Simulation summary

compound, space group, system, method, remark, result
zinc indium oxide Zn3In2O6, P1, -, r²SCAN, -, stiffness matrix element C45 -0.4 GPa; stiffness matrix element C46 -4.7 GPa; stiffness matrix element C56 0.1 GPa
Ag2PoBr8, C2/m, -, r2SCAN+rVV10, -, calculated minimum vertical gap between the valence and conduction bands 1.44 eV; calculated SOC-corrected band gap 1.13 eV
Sc2W3O12 (scandium tungstate), Pbcn, point defect Zr_Sc, r2SCAN with HSE06 band edges, further charges may be stable, number of unpaired electrons in the +1 charge state 0.00; number of unpaired electrons in the 0 charge state 1
SrRh2SiP, I4mm, -, r²SCAN, "metallic, and in good metals electrons carry most of the heat", "ratio of bulk to shear moduli (K/G) 1.27; longitudinal wave speed c_L 4.80 km s⁻¹; sound velocity v_T (shear mode) 2.98 km s⁻¹; average speed of sound 3.28 km s⁻¹; Debye temperature θ_D 376 K; κ_ph,min 0.89 W m⁻¹ K⁻¹"
lutetium iridium oxide Lu6IrO12, R-3, -, r²SCAN, -, (s11 + s12) at T = 0 K 3.29 1/TPa; 0 K compliance matrix element S13 -1.24 1/TPa; 0 K compliance matrix element S33 4.61 1/TPa
V3Re4Si, Pmmm, -, MACE-MPA-0 (machine-learned potential), -, compression modulus 319 GPa
monoclinic Ag2ZnSiS4(010) covered by orthorhombic La3TaO7(110), -, -, r2SCAN+rVV10, -, work of separation (WoS) 1.21 J/m2; smallest cross-interface atomic separation 1.83 Å; dipole potential step across the interface -2.64 eV
AlIn2P2N, Cm, -, AK13, -, electron effective mass m* 0.17 m₀
PdO2, R-3m, -, r2SCAN+rVV10, without LO-TO splitting, highest-frequency Γ mode without LO–TO splitting 597 cm^-1
strontium tungsten aluminum oxide Sr2WAlO6, Fm-3m, -, PET-MAD-S 1.6 (machine-learned potential), -, G_H 102.6 GPa; Young's modulus (Voigt–Reuss–Hill average) 259.3 GPa; elastic stiffness coefficient c11 310.7 GPa; elastic stiffness coefficient c12 119.7 GPa; elastic stiffness coefficient c44 107.6 GPa; largest normal-mode wavenumber at the simulation cell's Brillouin-zone center 835.3 cm^-1
Cd5MgAs2Cl6, P-3m1, -, r2SCAN+rVV10, -, hull distance 27 meV/atom; cohesive energy per atom 2.72 eV per atom; mass per unit volume 4.36 g cm⁻³
intermetallic Sc2CuAg, P4/mmm, -, r²SCAN, -, magnitude of e²qQ/h at the Cu site 4.00 MHz; highest Cu NQR frequency 2.00 MHz; V_zz(Ag) -2.08 ×10²¹ V/m²; η_Q(Ag) 0.00
Mg2Pd3Si, Cmmm, -, r²SCAN, -, Re(ε) at 633 nm -8.4; Im(ε) at 633 nm 5.8
Zn2GeS4, I-42m, holes, HSE06 with spin–orbit coupling, -, absolute Seebeck coefficient S(T = 900 K) at doping level N = 1e+18 cm⁻³ 806 uV/K; absolute Seebeck coefficient S(T = 900 K) at doping level N = 1e+19 cm⁻³ 608 uV/K; absolute Seebeck coefficient S(T = 900 K) at doping level N = 1e+20 cm⁻³ 410 uV/K; absolute Seebeck coefficient S(T = 900 K) at doping level N = 1e+21 cm⁻³ 218 uV/K
iron vanadium oxide FeV3O8, P-1, -, r2SCAN+U, -, hull distance 18 meV/atom; mass per unit volume 4.05 g cm⁻³
intermetallic MnFeCo2Ni4, Pmm2, -, r²SCAN, -, mass per unit volume 8.648 g cm⁻³; average nearest-neighbor distance 2.475 Å; a 3.460 Å; unit cell dimension b 3.576 Å; lattice parameter c 7.192 Å; average nearest-neighbor distance at the 12-coordinate Co site 2.504 Å
Ti4WCo5, P4/mmm, -, r²SCAN, -, Ti–Co nearest-neighbor distance 2.57 Å; W–Co nearest-neighbor distance 2.59 Å
Ca2Ge3O8, C2/m, holes, HSE06 with spin–orbit coupling, -, peak τ-scaled power factor σS²/τ at 300 K 22 ×10¹⁰ W/(m K² s); peak τ-scaled power factor σS²/τ at 600 K 26 ×10¹⁰ W/(m K² s); peak τ-scaled power factor σS²/τ at 900 K 26 ×10¹⁰ W/(m K² s)
β-Y2Si2O7, C2/m, "(110) surface, ending in 2 O over Y, from the bulk band edges", HSE, -, surface EA 1.23 eV
"hexagonal Ti3Al(10-10) covered by tetragonal MoO2(100), lattice match 2", -, -, r2SCAN+rVV10, -, work of separation (WoS) 4.35 J/m2; smallest cross-interface atomic separation 1.91 Å; Φ(film) − Φ(substrate) 2.72 eV
cesium potassium thallium chloride CsKTl2Cl8, I-4, -, r2SCAN+rVV10, -, m*_DOS (electrons) 0.80 m₀; effective conduction band density of states (300 K) 1.8e+19 cm^-3; energy offset of the second conduction band from the first 0.58 eV; hole mass 11 m₀; valence-band density-of-states effective mass 16 m₀; effective valence band density of states (300 K) 1.6e+21 cm^-3
CsTcO4 (cesium pertechnetate), Pnma, n-type conduction, r2SCAN with spin–orbit coupling, "The electrons are so heavy that they may hop rather than move in bands, which the calculation assumes", peak τ-scaled power factor σS²/τ at 300 K 6.9 ×10¹⁰ W/(m K² s); peak τ-scaled power factor σS²/τ at 600 K 8.7 ×10¹⁰ W/(m K² s); peak τ-scaled power factor σS²/τ at 900 K 7.5 ×10¹⁰ W/(m K² s)
two-layer CrGeTe3, -, -, r2SCAN+rVV10, this method failed a lab check: work of separation, reversible work of separation per unit interface area 0.282 J/m2
MnZnCl2, C2/m, -, PBEsol+DMFT, -, maximum dynamically screened moment of a d shell in the paramagnetic state 4.852 μ_B; maximum short-time (τ = 0) d-shell moment 4.866 μ_B